Within r²SCAN, Al₄Sr₁₀Si₆O in Immm is found to have a mean Bader charge (Sr) of 1.36 e, a mean Bader charge (Al) of 0.53 e, a mean Bader charge (Si) of -2.36 e and a mean Bader charge (O) of -1.54 e.
Within DD-RSH-CAM, Ta vacancy in CaBi2Ta2O9 in Cmc21 is found to have a transition level above valence band (+3/+2) of 0.44 eV, a transition level below conduction band (+3/+2) of 4.56 eV, a transition level above valence band (0/-1) of 1.60 eV, a transition level below conduction band (0/-1) of 3.40 eV, a transition level above valence band (-1/-2) of 2.31 eV and a transition level below conduction band (-1/-2) of 2.69 eV.
Within r2SCAN+U, TaNi₃Li₃O₇ in R3 (temperature: 300) (remark: without scattering by spins) is found to have a lattice thermal conductivity in its best direction at 300 K by the Boltzmann equation in r2SCAN+U of 5.29 W/(m K), a mean lattice thermal conductivity with one isotope of each element at 300 K by the Boltzmann equation in r2SCAN+U of 5.17 W/(m K), a lattice thermal conductivity along a at 300 K by the Boltzmann equation in r2SCAN+U of 5.29 W/(m K), a lattice thermal conductivity along b at 300 K by the Boltzmann equation in r2SCAN+U of 5.29 W/(m K) and a lattice thermal conductivity along c at 300 K by the Boltzmann equation in r2SCAN+U of 4.83 W/(m K).
Within r2SCAN+rVV10, a film of In(101) on TaC(001) is found to have a work of separation of 1.20 J/m², a work of adhesion (at most twice the metal's surface energy) of 1.03 J/m², a contact angle of 0 degrees and a spacing of 2.73 Å.